Computed values

BaAg2AlF8 (space group P-1) was studied in r2SCAN, where its stiffness coefficient c44 equals 23.5 GPa, its stiffness coefficient c55 equals 28.2 GPa, its stiffness coefficient c66 equals 14.5 GPa, its stiffness coefficient c14 equals -4.7 GPa, its stiffness coefficient c15 equals 1.5 GPa and its stiffness coefficient c16 equals -3.0 GPa. GdRu2B2 (space group Fddd, #70) was studied in r2SCAN, where its stiffness coefficient c11 equals 259 GPa, its stiffness coefficient c12 equals 153 GPa, its stiffness coefficient c13 equals 174 GPa, its stiffness coefficient c22 equals 328 GPa, its stiffness coefficient c23 equals 103 GPa and its stiffness coefficient c33 equals 259 GPa. Y8P3S4 (space group C2/m, #12) was studied in r2SCAN, where its stiffness coefficient c11 equals 209 GPa, its stiffness coefficient c12 equals 29.4 GPa, its stiffness coefficient c13 equals 30.9 GPa, its stiffness coefficient c22 equals 202 GPa, its stiffness coefficient c23 equals 32.1 GPa and its stiffness coefficient c33 equals 200 GPa. Within r2SCAN, Zr13Ti2 (space group P-1, #2) is found to have a stiffness coefficient c11 of 158 GPa, a stiffness coefficient c12 of 69.2 GPa, a stiffness coefficient c13 of 68.7 GPa, a stiffness coefficient c22 of 162 GPa, a stiffness coefficient c23 of 67.6 GPa and a stiffness coefficient c33 of 159 GPa. antiperovskite Fe3SnN (space group Pm-3m, #221) was studied in r2SCAN, where its stiffness coefficient c11 equals 289 GPa, its stiffness coefficient c12 equals 72.2 GPa and its stiffness coefficient c44 equals 65.6 GPa. Sc4Rh2PdZn (space group R-3m) was studied in r2SCAN, where its stiffness coefficient c11 equals 184 GPa, its stiffness coefficient c12 equals 95.2 GPa, its stiffness coefficient c13 equals 90.6 GPa, its stiffness coefficient c33 equals 188 GPa, its stiffness coefficient c44 equals 44.3 GPa and its stiffness coefficient c14 equals -3.9 GPa. Within r2SCAN, Ag4In (space group I4/m) is found to have a stiffness coefficient c16 of -14.9 GPa. AgAl3As2Te2 (space group P-4m2, #115) was studied in r2SCAN+rVV10 and r2SCAN, where its stiffness coefficient c11 equals 108 GPa, its stiffness coefficient c12 equals 28.3 GPa, its stiffness coefficient c13 equals 49.2 GPa, its stiffness coefficient c33 equals 90.0 GPa, its stiffness coefficient c44 equals 25.9 GPa and its stiffness coefficient c66 equals 17.4 GPa. LaNb3O9 (space group P2_1/m, #11) was studied in r2SCAN, where its stiffness coefficient c11 equals 246 GPa, its stiffness coefficient c12 equals 60.6 GPa, its stiffness coefficient c13 equals 115 GPa, its stiffness coefficient c22 equals 319 GPa, its stiffness coefficient c23 equals 40.4 GPa and its stiffness coefficient c33 equals 209 GPa. Within r2SCAN+rVV10, C10H9NO5S (space group P-1, #2) is found to have a stiffness coefficient c44 of 2.2 GPa, a stiffness coefficient c55 of 5.7 GPa, a stiffness coefficient c66 of 6.7 GPa, a stiffness coefficient c14 of -1.7 GPa, a stiffness coefficient c15 of -1.6 GPa and a stiffness coefficient c16 of 1.8 GPa. Within r2SCAN, filled skutterudite GdFe4P12 is found to have a stiffness coefficient c11 of 349 GPa, a stiffness coefficient c12 of 72.3 GPa and a stiffness coefficient c44 of 127 GPa. Within r2SCAN, CsYbP2O7 (space group P2_1/c, #14) is found to have a stiffness coefficient c11 of 63.5 GPa, a stiffness coefficient c12 of 27.5 GPa, a stiffness coefficient c13 of 25.6 GPa, a stiffness coefficient c22 of 80.7 GPa, a stiffness coefficient c23 of 22.8 GPa and a stiffness coefficient c33 of 110 GPa. Within r2SCAN, LaCu3Si (space group I4mm, #107) is found to have a stiffness coefficient c11 of 188 GPa, a stiffness coefficient c12 of 40.7 GPa, a stiffness coefficient c13 of 84.9 GPa, a stiffness coefficient c33 of 135 GPa, a stiffness coefficient c44 of 28.5 GPa and a stiffness coefficient c66 of 0.9 GPa. Within r2SCAN+rVV10, BaAgTaS4 (space group P2_1/m, #11) is found to have a stiffness coefficient c11 of 72.6 GPa, a stiffness coefficient c12 of 18.1 GPa, a stiffness coefficient c13 of 33.5 GPa, a stiffness coefficient c22 of 33.0 GPa, a stiffness coefficient c23 of 14.0 GPa and a stiffness coefficient c33 of 75.9 GPa. Within r2SCAN+rVV10, GaAlCl4 (space group Pnna, #52) is found to have a stiffness coefficient c44 of 3.6 GPa, a stiffness coefficient c55 of 5.8 GPa and a stiffness coefficient c66 of 10.5 GPa. Na2MnP2O7 (space group P-1, #2) was studied in r2SCAN+U, where its stiffness coefficient c11 equals 110 GPa, its stiffness coefficient c12 equals 16.0 GPa, its stiffness coefficient c13 equals 34.3 GPa, its stiffness coefficient c22 equals 78.6 GPa, its stiffness coefficient c23 equals 31.4 GPa and its stiffness coefficient c33 equals 117 GPa. Within r2SCAN, Hf4Zr3In (space group Immm, #71) is found to have a stiffness coefficient c11 of 134 GPa, a stiffness coefficient c12 of 92.5 GPa, a stiffness coefficient c13 of 85.1 GPa, a stiffness coefficient c22 of 138 GPa, a stiffness coefficient c23 of 80.5 GPa and a stiffness coefficient c33 of 136 GPa. MgZnSe2 (space group P3m1, #156) was studied in r2SCAN+rVV10, where its stiffness coefficient c11 equals 87.7 GPa, its stiffness coefficient c12 equals 45.6 GPa, its stiffness coefficient c13 equals 37.7 GPa, its stiffness coefficient c33 equals 103 GPa, its stiffness coefficient c44 equals 17.0 GPa and its stiffness coefficient c14 equals -0.6 GPa. Within r2SCAN, CdZn3Se4 (space group P-43m, #215) is found to have a stiffness coefficient c11 of 81.8 GPa, a stiffness coefficient c12 of 51.2 GPa and a stiffness coefficient c44 of 34.1 GPa. Within r2SCAN+rVV10, Sr2CaP2 (space group Ibam) is found to have a stiffness coefficient c44 of 21.2 GPa, a stiffness coefficient c55 of 20.8 GPa and a stiffness coefficient c66 of 21.4 GPa. Within r2SCAN, Mg3Au4Al (space group P4/mmm, #123) is found to have a stiffness coefficient c11 of 166 GPa, a stiffness coefficient c12 of 51.8 GPa, a stiffness coefficient c13 of 92.5 GPa, a stiffness coefficient c33 of 117 GPa, a stiffness coefficient c44 of 57.5 GPa and a stiffness coefficient c66 of 16.4 GPa. Within r2SCAN, hcp Ag (space group P63/mmc) is found to have a stiffness coefficient c11 of 146 GPa, a stiffness coefficient c12 of 92.0 GPa, a stiffness coefficient c13 of 72.1 GPa, a stiffness coefficient c33 of 164 GPa and a stiffness coefficient c44 of 26.1 GPa. Within r2SCAN, DyAsS (space group Pnma) is found to have a stiffness coefficient c11 of 176 GPa, a stiffness coefficient c12 of 39.4 GPa, a stiffness coefficient c13 of 41.3 GPa, a stiffness coefficient c22 of 188 GPa, a stiffness coefficient c23 of 60.8 GPa and a stiffness coefficient c33 of 171 GPa. scheelite-type SmAsO4 was studied in r2SCAN, where its stiffness coefficient c11 equals 257 GPa, its stiffness coefficient c12 equals 129 GPa, its stiffness coefficient c13 equals 104 GPa, its stiffness coefficient c33 equals 221 GPa, its stiffness coefficient c44 equals 69.6 GPa and its stiffness coefficient c66 equals 91.0 GPa.